{"compound": "HgHfCl6", "space_group": "R-3", "system": "+3% uniaxial strain along [0001]", "method": "HISS", "calculated band gap [eV]": 3.94}
{"compound": "Ag2Cu3Zn", "space_group": "P4/mmm", "method": "HSE06", "calculated band gap [eV]": 0.00}